| Compound | Space group | Method | Result |
|---|---|---|---|
| BiNbF10 | P-1 | r2SCAN+rVV10 shifted to the HSE06 gap | onset of direct absorption at 1 per μm 5.02 eV; calculated onset above band gap 0.08 eV; onset of direct absorption at 10 per μm 5.33 eV; direct absorption at 589 nm 0.00 per μm; efficiency of an ideal solar cell 0.5 μm thick by direct absorption 0.0 % |
| C16H10BrNO3 | P-1 | r2SCAN+rVV10 shifted to the HSE06 gap | onset of direct absorption at 1 per μm 2.85 eV; calculated onset above band gap 0.14 eV; onset of direct absorption at 10 per μm 2.95 eV; direct absorption at 589 nm 0.00 per μm; efficiency of an ideal solar cell 0.5 μm thick by direct absorption 6.1 % |
| sodium yttrium sulfate (NaY(SO4)2) | P2_1/m | r2SCAN shifted to the HSE06 gap | onset of direct absorption at 1 per μm 7.55 eV; calculated onset above band gap 0.15 eV; onset of direct absorption at 10 per μm 7.73 eV; direct absorption at 589 nm 0.00 per μm; efficiency of an ideal solar cell 0.5 μm thick by direct absorption 0.0 % |
| barium cobalt orthosilicate (BaCoSiO4) | P6_3 | r2SCAN+U shifted to the HSE06 gap | onset of direct absorption at 1 per μm 4.69 eV; calculated onset above band gap 0.23 eV; onset of direct absorption at 10 per μm 6.21 eV; direct absorption at 589 nm 0.00 per μm; efficiency of an ideal solar cell 0.5 μm thick by direct absorption 0.0 % |
| AgSnO(PO4) | C2/c | r2SCAN shifted to the HSE06 gap | onset of direct absorption at 1 per μm 4.13 eV; calculated onset above band gap 0.93 eV; onset of direct absorption at 10 per μm 6.27 eV; direct absorption at 589 nm 0.00 per μm; efficiency of an ideal solar cell 0.5 μm thick by direct absorption 0.5 % |
| PZT 50/50 (Pb2ZrTiO6) | Cc | r2SCAN shifted to the HSE06 gap | onset of direct absorption at 1 per μm 4.00 eV; calculated onset above band gap 0.17 eV; onset of direct absorption at 10 per μm 4.53 eV; direct absorption at 589 nm 0.00 per μm; efficiency of an ideal solar cell 0.5 μm thick by direct absorption 0.0 % |
| Na2AgZrF8 | Cmmm | r2SCAN shifted to the HSE06 gap | onset of direct absorption at 1 per μm 3.08 eV; calculated onset above band gap 0.03 eV; onset of direct absorption at 10 per μm 3.08 eV; direct absorption at 589 nm 0.00 per μm; efficiency of an ideal solar cell 0.5 μm thick by direct absorption 1.1 % |
| C11H10CuN4O5 | P-1 | r2SCAN+rVV10 shifted to the HSE06 gap | onset of direct absorption at 1 per μm 3.76 eV; calculated onset above band gap 0.09 eV; onset of direct absorption at 10 per μm 4.51 eV; direct absorption at 589 nm 0.00 per μm; efficiency of an ideal solar cell 0.5 μm thick by direct absorption 0.2 % |
| Cs3NiH5 | P4/mbm | r2SCAN shifted to the HSE06 gap | onset of direct absorption at 1 per μm 3.33 eV; calculated onset above band gap 0.20 eV; onset of direct absorption at 10 per μm 3.59 eV; direct absorption at 589 nm 0.00 per μm; efficiency of an ideal solar cell 0.5 μm thick by direct absorption 1.9 % |
| KH2At | P2_1/m | r2SCAN shifted to the HSE06 gap + spin-orbit coupling | onset of direct absorption at 1 per μm 3.78 eV; calculated onset above band gap 0.02 eV; onset of direct absorption at 10 per μm 4.21 eV; direct absorption at 589 nm 0.00 per μm; efficiency of an ideal solar cell 0.5 μm thick by direct absorption 0.3 % |
| CsPb(BF4)Cl2 | P-4m2 | r2SCAN shifted to the HSE06 gap + spin-orbit coupling | onset of direct absorption at 1 per μm 3.46 eV; calculated onset above band gap 0.14 eV; direct absorption at 589 nm 0.00 per μm; efficiency of an ideal solar cell 0.5 μm thick by direct absorption 1.4 % |
| CsLi2SeBr | I4mm | r2SCAN+rVV10 shifted to the HSE06 gap | onset of direct absorption at 1 per μm 4.30 eV; calculated onset above band gap 0.08 eV; onset of direct absorption at 10 per μm 4.92 eV; direct absorption at 589 nm 0.00 per μm; efficiency of an ideal solar cell 0.5 μm thick by direct absorption 0.0 % |